Computed values

formula	symmetry	theory	remark	result
monoclinic Hf₃Zr₂N₄	C2/m, No. 12	r²SCAN	-	conventional cell volume (18 atoms) 236.0 Å³
trigonal Ru₅Rh	P3̄m1, No. 164	GGA-PBEsol	-	unit-cell volume (12 atoms) 160.1 Å³
tetragonal SnZrSe₄	I4̄, No. 82	r²SCAN	-	unit cell volume 395.2 Å³; number of formula units Z 2
cubic PbHfO₃	-	PBE+rVV10L	-	volume of the conventional unit cell 70.87 Å³; number of atoms in the cell 5
trigonal CGe₅Si₂	P3m1, No. 156	PET-OMat-S (machine-learned potential)	-	cell volume V (8 atoms) 159.8 Å³
monoclinic ordered CaMg₁.₅Zn₀.₅AsP	Pm, No. 6	r²SCAN	-	conventional cell volume (10 atoms) 216.7 Å³
rhombohedral Ir	R3̄m, No. 166	GFN1-xTB (tight binding)	-	volume of the unit cell (hexagonal axes) 138.3 Å³; number of atoms in the cell 9; volume per atom 15.37 Å³
rhombohedral PtCoOSe	R3m, No. 160	GGA-PBE	-	conventional cell volume (hexagonal axes, Z = 3) 171.4 Å³
monoclinic KBiZr₂O₆	C2/m, No. 12	r²SCAN	-	unit cell volume (Z = 2) 365.7 Å³
rhombohedral Pd₃Au₃Ag₃In₅Sn	R3, No. 146	r²SCAN	-	unit cell volume (hexagonal axes) 900.3 Å³; number of formula units Z 3; volume per atom 20.01 Å³
hexagonal VGa₂	P6/mmm, No. 191	GGA-PBEsol	-	unit cell volume 42.33 Å³; number of atoms in the cell 3
SnPbGe2	Cm	SevenNet-0 (machine-learned potential)	-	unit cell volume 255.3 Å³; number of atoms in the cell 8
tetragonal Cd₁₂Ge₁₇B₈O₅₈	P4̄, No. 81	optB86b-vdW	-	cell volume (Z = 1) 1068 Å³
alpha-SrMnO₃	P6₃/mmc, No. 194	CHGNet 0.3.0 (machine-learned potential)	not the ground state	unit-cell volume 245.7 Å³; number of atoms in the cell 20; volume per atom 12.28 Å³
orthorhombic SnGeS₂	Pmc2₁, No. 26	r²SCAN+rVV10	-	unit cell volume 181.4 Å³; number of formula units Z 2; volume per atom 22.68 Å³
trigonal GaBBi₂	P3m1, No. 156	PET-MAD-S 1.6 (machine-learned potential)	-	cell volume (Z = 1) 104.9 Å³
monoclinic Ta₄Rh₄As₃P	Pm, No. 6	GGA-PBEsol	-	unit cell volume 177.3 Å³; number of formula units Z 1; volume per atom 14.78 Å³
trigonal Pb₂BeS₂Se	P3m1, No. 156	PET-OMAD-S (machine-learned potential)	-	unit cell volume (Z = 1) 131.2 Å³
MoSi2-type OsAl₂	-	r²SCAN+D4	-	volume of the unit cell 82.14 Å³; number of formula units Z 2
rhombohedral Pb₃CdS₄	R3̄m, No. 166	BEEF-vdW	-	unit cell volume (hexagonal axes, 24 atoms) 624.4 Å³
orthorhombic CaCl₂	Pnma, No. 62	GGA-PBE	-	unit cell volume 322.3 Å³; number of formula units Z 4
NaLi2Sc4W3Mo2Co2	P4/mmm	r²SCAN	-	cell volume 264.6 Å³; number of formula units Z 1; volume per atom 18.90 Å³
D022 ZrAl₃	I4/mmm, No. 139	GGA-PBE	-	unit cell volume 141.5 Å³; number of formula units Z 2
trigonal ordered In₀.₆₂₅Ga₀.₃₇₅Te₀.₅Se₀.₅	P3m1, No. 156	HSE06+D3	-	unit-cell volume 497.5 Å³; number of atoms in the cell 16
monoclinic Rb₃Tl₂S₄	C2/c, No. 15	r²SCAN+rVV10	-	volume of the unit cell 1190 Å³; number of atoms in the cell 36
KZnInSe3	P21/m	r²SCAN+rVV10	-	conventional cell volume (12 atoms) 322.4 Å³
hexagonal Sc₂BiSe	P6₃/mmc, No. 194	r²SCAN+rVV10	-	volume of the unit cell 189.4 Å³; number of atoms in the cell 8
Sn2As3P	Imm2	r²SCAN	-	unit cell volume 649.0 Å³; number of formula units Z 4
Cr	Im-3m	RPBE	-	cell volume (2 atoms) 23.48 Å³
CaScTaCu2	I-4m2	GGA-PBEsol	-	unit-cell volume 196.3 Å³; number of formula units Z 2; volume per atom 19.63 Å³
tetragonal Rb₄SSe	P4/mmm, No. 123	GGA-PBEsol	-	conventional cell volume 238.3 Å³; number of formula units Z 1; volume per atom 39.72 Å³
orthorhombic ordered Ga₀.₂₅Al₀.₇₅P₀.₅As₀.₅	Cmm2, No. 35	r²SCAN	-	volume of the unit cell (16 atoms) 345.6 Å³; volume per atom 21.60 Å³